Calculations on Ag$_{2}$GaSnSe$_{4}$ (I$\bar{4}$) with DFT-PBEsol yield a density of electronic states g(E) within roughly 0.4 eV on either side of the Fermi level of 0.305 states/eV per atom.

With HSE06+SOC, we obtain for electron transport in LiSr$_{3}$NbO$_{6}$ (R$\bar{3}$c) a S at carrier concentration 1e+18 cm⁻³ and T = 300 K of -663 μV K⁻¹, a S at carrier concentration 1e+19 cm⁻³ and T = 300 K of -466 μV K⁻¹, a S at carrier concentration 1e+20 cm⁻³ and T = 300 K of -274 μV K⁻¹ and a S at carrier concentration 1e+21 cm⁻³ and T = 300 K of -109 μV K⁻¹.

Calculations on Sm$_{3}$(BO$_{3}$)S$_{3}$ (P$\bar{1}$) with DFT (r2SCAN) yield a mean polar LO phonon energy of 43 meV.

Calculations on MgZnPt$_{2}$O$_{6}$ (R3) with optB86b-vdW yield a CBM effective mass of 1.47 m₀.